Calculated properties

r2SCAN meta-GGA run on Al6PtLa2Si4(10-14) surface (R-3m, no. 166), top layer Si, then LaAl2 finished: surface energy σ = 1.10 J m⁻²
r2SCAN meta-GGA run on Sn2LiNa(01-15) surface (R-3m, no. 166) (remark: perhaps lowered by a distortion) finished: surface energy σ = 0.33 J m⁻²
r2SCAN meta-GGA run on SrAu3Al2 (Pnma), (101) surface, ending in 2 Au over Sr and 2 Al finished: surface energy σ = 0.99 J m⁻²
r2SCAN meta-GGA run on L21 SnNi2Mg(110) surface, top layer SnNi2Mg, then SnNi2Mg finished: surface energy σ = 1.13 J m⁻²
r²SCAN+SOC run on LaO3(001) surface (Cmcm, no. 63), film 8.3 angstroms in thickness (remark: doubtful: it includes the strain energy of another functional's geometry) finished: surface energy σ = 0.64 J m⁻²
r2SCAN meta-GGA run on PbY3C(110) surface (Pm-3m, no. 221) finished: surface energy σ = 1.26 J m⁻²
r2SCAN meta-GGA run on GaInCu2Te4(102) surface (I-4, no. 82) finished: surface energy σ = 0.39 J m⁻²
r2SCAN meta-GGA run on Ti2GeC MAX phase(10-10) surface finished: surface energy σ = 1.83 J m⁻²
r2SCAN meta-GGA run on Ni3CrSb4(01-13) surface (P-3m1, no. 164) finished: surface energy σ = 0.92 J m⁻²
DFT (PBEsol) run on ScZrTaO6 (P42nm), (100) surface, 4.8 Å film finished: surface energy σ = 1.12 J m⁻²
r2SCAN meta-GGA run on AuTa2(101) surface (P42/mnm, no. 136) finished: surface energy σ = 2.39 J m⁻²
DFT (PBEsol) run on Ni2AlP (P21/c), (010) surface, 8.2 Å film finished: surface energy σ = 1.69 J m⁻²
r2SCAN meta-GGA run on In2CuLiTe4(102) surface (I-4, no. 82) finished: surface energy σ = 0.37 J m⁻²
r²SCAN+rVV10 run on La2BaO4(211) surface (Fd-3m, no. 227) (remark: may be polar) finished: surface energy σ = 1.07 J m⁻²
r2SCAN meta-GGA run on ytterbium diboride(10-10) surface (P6/mmm, no. 191), top layer half a plane of Yb, then B finished: surface energy σ = 2.21 J m⁻²
r2SCAN meta-GGA run on Tl2SiSe3 (P-1), (1-10) surface finished: surface energy σ = 0.12 J m⁻²
r2SCAN meta-GGA run on Al3CoLu2(10-11) surface (P63/mmc, no. 194), top layer half a plane of Co, then Al finished: surface energy σ = 1.68 J m⁻²
r2SCAN meta-GGA run on hafnium pyroarsenate(201) surface (C2, no. 5) finished: surface energy σ = 0.90 J m⁻²
GAM run on Cr4N (Fdd2), (010) surface, 9.2 Å film (remark: doubtful: it includes the strain energy of another functional's geometry) finished: surface energy σ = 3.16 J m⁻²
r2SCAN meta-GGA run on Rh2CuGe (Fm-3m), (100) surface, ending in half a plane of CuGe over 2 Rh finished: surface energy σ = 2.16 J m⁻²
r2SCAN meta-GGA run on Ca2LaRh (Cmcm), (001) surface, ending in Ca over LaRh finished: surface energy σ = 0.58 J m⁻²
r2SCAN meta-GGA run on LiGaSiSe4 (I222), (110) surface finished: surface energy σ = 0.10 J m⁻²
r²SCAN+rVV10 run on CaBa5Te6(131) surface (C2/m, no. 12), top layer Te, then Ba5CaTe4 finished: surface energy σ = 0.38 J m⁻²
MACE-MPA-0 (machine-learned potential) run on Al5Co4Ir(110) surface (P4/mmm, no. 123), film 4.1 angstroms in thickness finished: surface energy σ = 2.15 J m⁻²
PET-OMAD-S (machine-learned potential) run on ZnCd4Te5(100) surface (I-4, no. 82), film 10.1 angstroms in thickness finished: surface energy σ = 0.49 J m⁻²
r2SCAN meta-GGA run on GaTi2N(10-11) surface (P63/mmc, no. 194) finished: surface energy σ = 2.01 J m⁻²
r2SCAN meta-GGA run on VCa11Sr4O16(100) surface (I4/mmm, no. 139) (remark: may be polar) finished: surface energy σ = 0.68 J m⁻²
r2SCAN meta-GGA run on Ti3V2Re4Pd (P4/mmm), (100) surface finished: surface energy σ = 3.01 J m⁻²
vdW-DF-cx run on phi-In2Ag(100) surface (I4/mcm, no. 140), film 6.8 angstroms in thickness (remark: doubtful: it includes the strain energy of another functional's geometry) finished: surface energy σ = 0.80 J m⁻²
r2SCAN meta-GGA run on Th4Al6La3CaSi6O10(01-18) surface (R3m, no. 160) finished: surface energy σ = 0.96 J m⁻²
r2SCAN meta-GGA run on Ba3Ge2B6O16(110) surface (P-1, no. 2) (remark: may be polar) finished: surface energy σ = 0.82 J m⁻²
DFT (PBEsol) run on Ba2Au5Ga (I4mm), (100) surface, 13.0 Å film (remark: doubtful: the cells may differ in a second way, such as a distortion that only some of them made, so their differences needn't come from the stated change) finished: surface energy σ = 0.76 J m⁻²